## GeSi6C (space group P3m1)
GFN1-xTB (tight binding) results
lowest optical phonon at the zone centre (negative if imaginary): 30.50 cm⁻¹

## orthorhombic AgAu2In2Ni3 (space group C222)
SevenNet-l3i5 (machine-learned potential) results
lowest optical phonon at the zone centre (negative if imaginary): 47.05 cm⁻¹

## orthorhombic Cl2O4Sr (space group Ccce)
r2SCAN+D3(BJ) results
lowest optical phonon at the zone centre (negative if imaginary): 94.17 cm⁻¹

## BaCuAuF6 (space group C2)
SevenNet-0 (machine-learned potential) results
lowest optical phonon at the zone centre (negative if imaginary): 58.04 cm⁻¹

## tetragonal HfInTiZn (space group P4mm), ε_biax = -1.2% in the (001) plane
PBEsol results
lowest optical phonon at the zone centre (negative if imaginary): 91.94 cm⁻¹

## trigonal Al2CuTi3 (space group P-3m1)
MACE-MPA-0 (machine-learned potential) results
lowest optical phonon at the zone centre (negative if imaginary): -70.50 cm⁻¹

## hcp Co (space group P6_3/mmc), +4.5% shear, axes [1-100] and [0001]
PBEsol results
lowest optical phonon at the zone centre (negative if imaginary): 150.6 cm⁻¹

## trigonal GePb3Sn2 (space group P3m1)
r²SCAN results
lowest optical phonon at the zone centre (negative if imaginary): 22.65 cm⁻¹

## tetragonal As4CdGe2Mg (space group I-4), uniaxial ε_[100] = +2%, ε⊥ = 0
PBEsol results
lowest optical phonon at the zone centre (negative if imaginary): 52.17 cm⁻¹

## orthorhombic Mo3Ti5 (space group Cmmm)
PBEsol results
lowest optical phonon at the zone centre (negative if imaginary): 107.9 cm⁻¹
electron-phonon coupling constant λ: 0.961
electrons' mean free path at 300 K: 2.054 nm

## tetragonal AuBaLaO4 (space group I4mm), in the unit cell of BaLaCuO4
r²SCAN results
lowest optical phonon at the zone centre (negative if imaginary): 71.30 cm⁻¹

## BiCuSeO (space group P4/nmm), -1.5% biaxial strain in the (001) plane
r²SCAN results
lowest optical phonon at the zone centre (negative if imaginary): 48.74 cm⁻¹

## hexagonal NTa (space group P-62m), under an applied pressure of 2 GPa
PET-MAD-S 1.6 (machine-learned potential) results
lowest optical phonon at the zone centre (negative if imaginary): 163.6 cm⁻¹

## trigonal N4Nb2TaV (space group P3m1)
PBEsol results
lowest optical phonon at the zone centre (negative if imaginary): 122.1 cm⁻¹

## rhombohedral BaCdMgPd (space group R3m)
PBEsol results
lowest optical phonon at the zone centre (negative if imaginary): 62.38 cm⁻¹

## HfTi2Pt (space group Ama2)
MACE-MPA-0 (machine-learned potential) results
lowest optical phonon at the zone centre (negative if imaginary): 64.49 cm⁻¹